Computed values

| Formula | Space group | Method | Remark | ωp ∥ c [eV] |
|---|---|---|---|---|
| Sr2Zn3 | P-3m1, No. 164 | r2SCAN | doubtful | 3.267 |